r²SCAN predicts that Pt12AgSb3 (space group P4/mmm) has a free-carrier plasma energy without interband screening of 2.21 eV, a lowest principal unscreened plasma frequency of 1.98 eV, an energy of the lowest-lying plasmon of 22.84 eV, a percentage of solar radiation absorbed by an opaque slab of 41 %, a T_lum (film thickness 10 nm) of 11 % and a width of the hyperbolic region of 0.00 eV.
r²SCAN gives Ga₂InLa₈ (space group C2/m) a free-carrier plasma energy without interband screening of 2.26 eV, a lowest principal unscreened plasma frequency of 1.87 eV, an energy of the lowest-lying plasmon of 10.16 eV, a −ε′/ε″ (633 nm) of 0.31, a percentage of solar radiation absorbed by an opaque slab of 34 % and a T_lum (film thickness 10 nm) of 19 %.
r²SCAN predicts that PtMo₂Ti₃ (space group Cmmm) has a free-carrier plasma energy without interband screening of 4.31 eV, a lowest principal unscreened plasma frequency of 3.89 eV, an energy of the lowest-lying plasmon of 11.46 eV, a −ε′/ε″ (633 nm) of 0.13, a percentage of solar radiation absorbed by an opaque slab of 36 % and a T_lum (film thickness 10 nm) of 19 %.
r²SCAN gives Ga₂AuIrCa (space group P4/nmm) a free-carrier plasma energy without interband screening of 4.98 eV, a lowest principal unscreened plasma frequency of 3.92 eV, an energy of the lowest-lying plasmon of 12.67 eV, a −ε′/ε″ (633 nm) of 0.55, a percentage of solar radiation absorbed by an opaque slab of 31 % and a T_lum (film thickness 10 nm) of 27 %.
r²SCAN gives V3Mo3Ru (space group P21/m) a free-carrier plasma energy without interband screening of 5.07 eV, a lowest principal unscreened plasma frequency of 4.87 eV, an energy of the lowest-lying plasmon of 10.95 eV, a −ε′/ε″ (633 nm) of 0.07, a percentage of solar radiation absorbed by an opaque slab of 34 % and a T_lum (film thickness 10 nm) of 13 %.
r²SCAN predicts that Ca8Ag2Sn (space group C2/m) has a free-carrier plasma energy without interband screening of 2.30 eV, a lowest principal unscreened plasma frequency of 1.97 eV, an energy of the lowest-lying plasmon of 10.20 eV, a −ε′/ε″ (633 nm) of 0.73, a percentage of solar radiation absorbed by an opaque slab of 38 % and a T_lum (film thickness 10 nm) of 43 %.
r²SCAN predicts that Mg2Ni3Sn (space group R-3m) has a free-carrier plasma energy without interband screening of 4.02 eV, a lowest principal unscreened plasma frequency of 3.01 eV, an energy of the lowest-lying plasmon of 14.94 eV, a −ε′/ε″ (633 nm) of 0.50, a percentage of solar radiation absorbed by an opaque slab of 38 % and a T_lum (film thickness 10 nm) of 33 %.
r²SCAN gives AuAgY₂ (space group P4/mmm) a free-carrier plasma energy without interband screening of 5.08 eV, a lowest principal unscreened plasma frequency of 4.89 eV, an energy of the lowest-lying plasmon of 11.66 eV, a −ε′/ε″ (633 nm) of 0.74, a percentage of solar radiation absorbed by an opaque slab of 38 % and a T_lum (film thickness 10 nm) of 56 %.